InIr4Se8 (F-43m) by r2SCAN → orbital-resolved DOS at EF for In 5s (eV⁻¹ per In atom) 0.003, orbital-resolved DOS at EF for In 5p (eV⁻¹ per In atom) 0.018, orbital-resolved DOS at EF for Ir 5d (eV⁻¹ per Ir atom) 0.96, orbital-resolved DOS at EF for Se 4p (eV⁻¹ per Se atom) 0.52
orthorhombic ZrRu4Si2 (Pnma) by r2SCAN → orbital-resolved DOS at EF for Zr 4d (eV⁻¹ per Zr atom) 0.14, orbital-resolved DOS at EF for Ru 4d (eV⁻¹ per Ru atom) 0.32, orbital-resolved DOS at EF for Si 3p (eV⁻¹ per Si atom) 0.028
La2Mn3Cu9As7 (P-6) by r2SCAN → orbital-resolved DOS at EF for La 5d (eV⁻¹ per La atom) 0.090, orbital-resolved DOS at EF for La 4f (eV⁻¹ per La atom) 0.023, orbital-resolved DOS at EF for Mn 3d (eV⁻¹ per Mn atom) 0.11, orbital-resolved DOS at EF for Cu 3d (eV⁻¹ per Cu atom) 0.025, orbital-resolved DOS at EF for As 4s (eV⁻¹ per As atom) 0.003, orbital-resolved DOS at EF for As 4p (eV⁻¹ per As atom) 0.063
orthorhombic Nb3CrRu2 (Cmmm) by r2SCAN → orbital-resolved DOS at EF for Nb 4d (eV⁻¹ per Nb atom) 0.50, orbital-resolved DOS at EF for Cr 3d (eV⁻¹ per Cr atom) 0.31, orbital-resolved DOS at EF for Ru 4d (eV⁻¹ per Ru atom) 0.39
hexagonal YTiSi3 (P63/mmc) by r2SCAN → orbital-resolved DOS at EF for Y 4d (eV⁻¹ per Y atom) 0.20, orbital-resolved DOS at EF for Ti 3d (eV⁻¹ per Ti atom) 0.55, orbital-resolved DOS at EF for Si 3p (eV⁻¹ per Si atom) 0.12
tetragonal FeCu4Au5 (P4/mmm) by r2SCAN → orbital-resolved DOS at EF for Fe 3d (eV⁻¹ per Fe atom) 0.89, orbital-resolved DOS at EF for Cu 3d (eV⁻¹ per Cu atom) 0.094, orbital-resolved DOS at EF for Au 5d (eV⁻¹ per Au atom) 0.11
trigonal BiAlAsO6 (P-31c) by r2SCAN → orbital-resolved DOS at EF for Bi 6s (eV⁻¹ per Bi atom) 0.44, orbital-resolved DOS at EF for Bi 6p (eV⁻¹ per Bi atom) 0.019, orbital-resolved DOS at EF for Al 3p (eV⁻¹ per Al atom) 0.013, orbital-resolved DOS at EF for As 4s (eV⁻¹ per As atom) 0.006, orbital-resolved DOS at EF for As 4p (eV⁻¹ per As atom) 0.018, orbital-resolved DOS at EF for O 2p (eV⁻¹ per O atom) 0.23
orthorhombic Nb6Mo5Ge (Immm) by r2SCAN → orbital-resolved DOS at EF for Nb 4d (eV⁻¹ per Nb atom) 0.44, orbital-resolved DOS at EF for Mo 4d (eV⁻¹ per Mo atom) 0.48, orbital-resolved DOS at EF for Ge 4s (eV⁻¹ per Ge atom) 0.050, orbital-resolved DOS at EF for Ge 4p (eV⁻¹ per Ge atom) 0.24
trigonal Sc3HfZn8 (P3m1) by r2SCAN → orbital-resolved DOS at EF for Sc 3d (eV⁻¹ per Sc atom) 1.23, orbital-resolved DOS at EF for Hf 5d (eV⁻¹ per Hf atom) 1.34, orbital-resolved DOS at EF for Zn 3d (eV⁻¹ per Zn atom) 0.015
tetragonal WMo4Si3 (I4/mcm) by r2SCAN → orbital-resolved DOS at EF for W 5d (eV⁻¹ per W atom) 0.46, orbital-resolved DOS at EF for Mo 4d (eV⁻¹ per Mo atom) 0.79, orbital-resolved DOS at EF for Si 3p (eV⁻¹ per Si atom) 0.063
TbPd2Ge2 (I4/mmm) by r2SCAN → orbital-resolved DOS at EF for Tb 5d (eV⁻¹ per Tb atom) 0.67, orbital-resolved DOS at EF for Pd 4d (eV⁻¹ per Pd atom) 0.35, orbital-resolved DOS at EF for Ge 4s (eV⁻¹ per Ge atom) 0.047, orbital-resolved DOS at EF for Ge 4p (eV⁻¹ per Ge atom) 0.34
tetragonal Ca4Ga2N (I41/amd) by r2SCAN → orbital-resolved DOS at EF for Ca 3d (eV⁻¹ per Ca atom) 0.20, orbital-resolved DOS at EF for Ga 4s (eV⁻¹ per Ga atom) 0.009, orbital-resolved DOS at EF for Ga 4p (eV⁻¹ per Ga atom) 0.53, orbital-resolved DOS at EF for N 2p (eV⁻¹ per N atom) 0.024
hexagonal Zr2InN (P63/mmc) by r2SCAN → orbital-resolved DOS at EF for Zr 4d (eV⁻¹ per Zr atom) 0.65, orbital-resolved DOS at EF for In 5s (eV⁻¹ per In atom) 0.012, orbital-resolved DOS at EF for In 5p (eV⁻¹ per In atom) 0.17, orbital-resolved DOS at EF for N 2p (eV⁻¹ per N atom) 0.055
La2Au9Zn3 (C222) by r2SCAN → orbital-resolved DOS at EF for La 5d (eV⁻¹ per La atom) 0.81, orbital-resolved DOS at EF for La 4f (eV⁻¹ per La atom) 0.11, orbital-resolved DOS at EF for Au 5d (eV⁻¹ per Au atom) 0.053, orbital-resolved DOS at EF for Zn 3d (eV⁻¹ per Zn atom) 0.004
YScIr2Ga4 (Amm2) by r2SCAN → orbital-resolved DOS at EF for Y 4d (eV⁻¹ per Y atom) 0.71, orbital-resolved DOS at EF for Sc 3d (eV⁻¹ per Sc atom) 0.87, orbital-resolved DOS at EF for Ir 5d (eV⁻¹ per Ir atom) 0.53, orbital-resolved DOS at EF for Ga 4s (eV⁻¹ per Ga atom) 0.040, orbital-resolved DOS at EF for Ga 4p (eV⁻¹ per Ga atom) 0.39
CoO2 (C2/m) by r²SCAN+U → orbital-resolved DOS at EF for Co 3d (eV⁻¹ per Co atom) 0.15, orbital-resolved DOS at EF for O 2p (eV⁻¹ per O atom) 0.13